Calculated properties

## Sc$_{3}$In$_{3}$ZrSe$_{8}$ [R$\bar{3}$m]
r²SCAN+rVV10 results
interband absorption onset energy: 1.20 eV
total solar absorptance of an opaque surface: 65 %
daylight transmission at 10 nm thickness: 40 %
width of the energy range where the principal components of Re ε differ in sign: 0.00 eV
mean interband ε″ (800–2500 nm): 0.82

## PtRuO$_{4}$ [Cmmm]
r2SCAN meta-GGA results
interband absorption onset energy: 0.39 eV
total solar absorptance of an opaque surface: 63 %
daylight transmission at 10 nm thickness: 42 %
width of the energy range where the principal components of Re ε differ in sign: 0.00 eV
mean interband ε″ (800–2500 nm): 7.6

## Ba$_{2}$AcPaN$_{4}$ [P2/m]
r2SCAN meta-GGA results
interband absorption onset energy: 0.65 eV
total solar absorptance of an opaque surface: 76 %
daylight transmission at 10 nm thickness: 70 %
width of the energy range where the principal components of Re ε differ in sign: 0.00 eV
mean interband ε″ (800–2500 nm): 1.8